HfZnNiAl (P63mc, no. 186) by r2SCAN+SOC -> volume of the conventional unit cell (Z = 2) 120.7 Å³
Sc3AsSe2Cl2 (Immm) by HSE06+D3 -> cell volume V (16 atoms) 362.9 Å³
Mg2ZrHfO6 (P4/mmm, no. 123) by PBE -> unit cell volume 136.6 Å³, number of formula units Z 1
Co7Pt (Fm-3m, no. 225) by r²SCAN -> volume of the conventional unit cell (32 atoms) 370.2 Å³, volume per atom 11.57 Å³
SrSb2B2O7 (R32) by r²SCAN -> unit-cell volume (hexagonal axes, 36 atoms) 469.8 Å³
CeNiSn (Pnma, no. 62) by r²SCAN -> unit-cell volume (Z = 4) 259.4 Å³
MgTaRu2 (P4/mmm, no. 123) by r²SCAN -> unit cell volume (Z = 1) 61.28 Å³, volume per atom 15.32 Å³
Er4Y3Ir2Po2 (Imm2, no. 44) by r²SCAN -> volume of the conventional unit cell (Z = 2) 598.2 Å³
CoNiB2 (Amm2, no. 38) by r²SCAN -> volume of the unit cell 62.05 Å³, number of formula units Z 2
Zr3ZnP (Cmcm) by PBEsol -> unit cell volume (Z = 4) 383.7 Å³
Sb2Se3S (Cm, no. 8) by PET-MAD-S 1.6+D3(BJ) (machine-learned potential) -> unit cell volume 326.3 Å³, number of formula units Z 2, volume per atom 27.19 Å³
Hf4Ni7Ge6 (Im-3m) by PET-OMat-S (machine-learned potential) -> volume of the conventional unit cell (34 atoms) 492.4 Å³